First-principles data

1. monoclinic PbCu2O2 (C2/c): optB86b-vdW unit cell volume 301.4 Å³, number of formula units Z 4, volume per atom 15.07 Å³
2. trigonal Zr4Se7S (P3m1): r2SCAN+rVV10 cell volume V 303.8 Å³, number of atoms in the cell 12
3. tetragonal CaTiO2Se (P4/mmm): DFT-LDA cell volume (Z = 1) 75.50 Å³, volume per atom 15.10 Å³
4. trigonal SrTlO6Cl (P312): HSE06 hybrid DFT unit cell volume 122.7 Å³, number of formula units Z 1
5. monoclinic Sr3PtTe4 (C2/m): r2SCAN meta-GGA unit cell volume 5530 Å³, number of atoms in the cell 160
6. monoclinic LiLa2RuO6 (P21/c): r2SCAN meta-GGA unit cell volume 245.4 Å³, number of formula units Z 2
7. monoclinic Sb2I2F11 (C2): r2SCAN+rVV10 cell volume (30 atoms) 514.8 Å³, volume per atom 17.16 Å³
8. C (Fd-3m): DFT-LDA unit cell volume 44.07 Å³, number of atoms in the cell 8, volume per atom 5.509 Å³
9. corundum-type Mg4Ta2O9 (P-3c1): HSE06 hybrid DFT cell volume V 322.6 Å³, number of atoms in the cell 30
10. AgCuO2 (Pmmm): DFT (PBEsol) volume of the unit cell (4 atoms) 50.12 Å³
11. TaPt3 (Pmmn): r2SCAN meta-GGA unit-cell volume (8 atoms) 124.7 Å³, volume per atom 15.59 Å³
12. Al4P2BiSb (P-4m2): PET-OMAD-S (machine-learned potential) volume of the conventional unit cell 199.6 Å³, number of formula units Z 1
13. rhombohedral TaNbMo2C3 (R3m): SOGGA volume of the conventional unit cell (hexagonal axes, Z = 3) 242.4 Å³, volume per atom 11.54 Å³
14. monoclinic Li3AlGa2S6 (Cm): DFT-LDA volume of the conventional unit cell 407.6 Å³, number of formula units Z 2
15. monoclinic Sn3Ge4Si3 (Cm): DFT (PBE) unit cell volume 523.6 Å³, number of atoms in the cell 20, volume per atom 26.18 Å³
16. chalcopyrite ZnGeAs2: DFT (PBE) unit cell volume 376.5 Å³, number of atoms in the cell 16, volume per atom 23.53 Å³